First-principles data

Q: What does SevenNet-0 (machine-learned potential) give for Y2Sc4AlIn3N10 (space group C2)?
A: The conventional cell volume is 494.0 Å³, the number of atoms in the cell is 40 and the volume per atom is 12.35 Å³.

Task: estimate the OFR2 result for ThCr2Si2-type SrRh2As2.
Answer: volume of the unit cell (10 atoms) 195.0 Å³

Task: estimate the r2SCAN+rVV10 result for orthorhombic CdS (space group Cmcm, orthorhombic).
Answer: conventional cell volume 172.7 Å³ and number of formula units Z 4

Q: What does r2SCANh give for ZnUO4 (space group Cmmm)?
A: The unit-cell volume (12 atoms) is 149.2 Å³.

Q: What does DFT-r2SCAN give for trigonal LaPtSbO6 (space group P-31m, trigonal)?
A: The unit-cell volume (Z = 2) is 254.6 Å³.

Q: What does DFT-r2SCAN give for tetragonal NbRuCoAl (space group P4mm, tetragonal)?
A: The volume of the unit cell (Z = 1) is 55.18 Å³.

Task: estimate the DFT-PBEsol result for cubic NaIn3 (space group Pm-3m, cubic).
Answer: unit-cell volume 98.92 Å³, number of atoms in the cell 4 and volume per atom 24.73 Å³

Q: What does r2SCAN+D4 give for rock-salt VO (space group Fm-3m)?
A: The unit cell volume (Z = 4) is 77.04 Å³ and the volume per atom is 9.630 Å³.